[DFT-PBEsol] In2GaBP4 (Amm2): relative energy E_rel (reference: Pmm2 ordering) = -18.94 meV/atom